Sc2Ag4In3 (P-3m1, No. 164) by DFT-r2SCAN => E above hull 63 meV atom⁻¹, atomization energy per atom 3.23 eV/atom, Fermi-level density of states 0.40 per eV per atom, unrenormalized Sommerfeld coefficient γ_0 8.55 mJ/(mol K²), mass density 8.04 g/cm³
VRu3, (111)-oriented film, with a thickness of about 9 Å by PBEsol+DMFT => coefficient of the T-linear term in the electronic heat capacity 11.408 mJ/(mol K²)
BaNiGe (Pnma, No. 62) by PBEsol+DMFT at 600 K with a fixed double counting => magnetic-ion contribution to the states at the poorer edge of the DMFT gap (0 if there is no gap or a wide band sets it) 0.00 %, electronic heat capacity coefficient by DMFT 6.18 mJ/(mol K²)
ZnB2Se4 (I-4, No. 82) by a learned potential, harmonic, at constant volume, on a structure that the potential relaxed and DFT didn't => harmonic vibrational heat capacity at T = 298 K using a machine-learning force field (MLFF) 143.5 J/(mol K)
non-crystalline H19N16Si65 (mass density 2.004 g cm⁻³) by r2SCAN+rVV10 (remark: a learned potential made the glass) => lattice vibrational entropy at 300 K 1.88 k_B per atom, phonon zero-point energy 102 meV atom⁻¹
Sc2MgRh (Immm, No. 71) by DFT-r2SCAN => E above hull 88 meV atom⁻¹, atomization energy per atom 4.27 eV/atom, Fermi-level density of states 0.50 per eV per atom, unrenormalized Sommerfeld coefficient γ_0 4.68 mJ/(mol K²), mass density 4.53 g/cm³
Tl2SbCl6 (Fm-3m, No. 225) by r2SCAN+rVV10 => E above hull 13 meV atom⁻¹, atomization energy per atom 2.83 eV/atom, Fermi-level density of states 0.40 per eV per atom, unrenormalized Sommerfeld coefficient γ_0 8.55 mJ/(mol K²), mass density 5.06 g/cm³, formation energy per atom including spin-orbit coupling -1.076 eV/atom
Mg14MnSn (Amm2, No. 38) by DFT-r2SCAN => E above hull 48 meV atom⁻¹, atomization energy per atom 1.90 eV/atom, Fermi-level density of states 0.37 per eV per atom, unrenormalized Sommerfeld coefficient γ_0 14.1 mJ/(mol K²), mass density 2.43 g/cm³, formation energy per atom including spin-orbit coupling -0.002 eV/atom
BiCd2HfO6 (R3, No. 146) by DFT-r2SCAN => E above hull 70 meV atom⁻¹, atomization energy per atom 4.69 eV/atom, Fermi-level density of states 0.15 per eV per atom, unrenormalized Sommerfeld coefficient γ_0 3.6 mJ/(mol K²), mass density 8.62 g/cm³, formation energy per atom including spin-orbit coupling -1.856 eV/atom
CdAsP (I212121) by r2SCAN, quasi-harmonic to first order, at constant pressure, with the electrons' part, if any => heat capacity at constant pressure at 300 K (r2SCAN) 69.3 J/(mol K)
MgHf5Zn6 (Immm, No. 71) by DFT-r2SCAN => E above hull 34 meV atom⁻¹, atomization energy per atom 3.73 eV/atom, Fermi-level density of states 0.52 per eV per atom, unrenormalized Sommerfeld coefficient γ_0 14.6 mJ/(mol K²), mass density 10.34 g/cm³, formation energy per atom including spin-orbit coupling -0.202 eV/atom
manganese metavanadate (MnV2O6) (C2/c, No. 15) by r2SCAN+U => heat capacity at 50 K and constant volume 29.7 J/(mol K), heat capacity at 100 K and constant volume 76.5 J/(mol K), heat capacity at 200 K and constant volume 134.1 J/(mol K), heat capacity at 298 K and constant volume 164.7 J/(mol K), heat capacity at 600 K and constant volume 203.4 J/(mol K), heat capacity at 1000 K and constant volume 216.0 J/(mol K)
BaSrPd2In2 (P-3m1, No. 164) by DFT-r2SCAN => E above hull 82 meV atom⁻¹, atomization energy per atom 3.43 eV/atom, Fermi-level density of states 0.60 per eV per atom, unrenormalized Sommerfeld coefficient γ_0 8.46 mJ/(mol K²), mass density 6.47 g/cm³
phenacite-type germanium nitride (Ge3N4) by r2SCAN, harmonic => first phonon band gap edge ratio from r2SCAN (upper/lower, 1 when there is no gap) 1.62, r2SCAN zero-point vibrational energy 88.5 meV atom⁻¹, harmonic vibrational entropy at 298 K from r2SCAN 105.0 J/(mol K); vs measured: Ge3N4 (phase not stated): standard entropy = 167 J/(mol K) (298 K)
Cr2VO5 (P-1, No. 2) by PET-OMat, harmonic, at constant volume, on a structure that the potential relaxed and DFT didn't => harmonic vibrational heat capacity at T = 298 K using a machine-learning force field (MLFF) 146.4 J/(mol K)
Y3Pd8Au (R3m, No. 160) by DFT-r2SCAN => E above hull 137 meV atom⁻¹, atomization energy per atom 4.81 eV/atom, Fermi-level density of states 0.49 per eV per atom, unrenormalized Sommerfeld coefficient γ_0 13.8 mJ/(mol K²), mass density 10.02 g/cm³, formation energy per atom including spin-orbit coupling -0.758 eV/atom